thallium ytterbium sulfide Tl3YbS3 in P21/m
functional: r2SCAN+rVV10 shifted to the HSE06 gap
computed onset above band gap: 0.08 eV
onset of direct absorption at 10 per μm: 1.57 eV
direct absorption at 589 nm: 29 per μm
efficiency of an ideal solar cell 0.5 μm thick by direct absorption: 29.0 %